First-principles data

Calculations on Ge2N4Si (Imma) with DFT (r2SCAN) yield a density of 5.81 g/cm³ and a cohesive energy of 4.90 eV/atom.
Calculations on MgRhPdSn (F-43m) with DFT (r2SCAN) yield an interband ε2 (3 eV) of 8.6 and an interband ε2 (5 eV) of 6.2.
With DFT (LDA), we obtain for BaBi2Te4 (R-3m) (remark: without LO-TO splitting) a top optical phonon of 148 cm-1.
With r2SCAN+rVV10, we obtain for BiI6InNa2 (R3) a quadrupole coupling size (In) of 9.04 MHz and a highest NQR line (In) of 1.51 MHz.
Calculations on NiPZr (P-6m2) with rSCAN yield a density of states within about 0.2 eV of the Fermi level of 0.574 states/eV per atom and a mean Fermi velocity of 4.008 10⁵ m/s.
Calculations on CoPdPt2 (P4/mmm) with TASK yield a net moment of 0.82 μB/atom.
Calculations on CrLi2O14P4V (P1) with r2SCAN+U yield an electrons per atom (filled shells, O 2p) of 5.0 and a band centre from the valence band top (filled shells, O 2p) of -4.51 eV.
Calculations on Cr2NiO6Sn (R3) with DFT (r2SCAN) yield a volume of 10.4 Å³/atom.